Calculated properties

crystal & symmetry & functional & calculated band gap, with any spin-orbit shift, less the depth of the self-trapped hole's level [eV] \\
\hline
Rb$_8$Zn$_8$Mo$_{12}$O$_{47}$(O$_2$) & P1, #1 & derived from HSE06, and from the study of self-trapping (r2SCAN, with the carrier's self-interaction removed), with any spin-orbit correction & 2.09 \\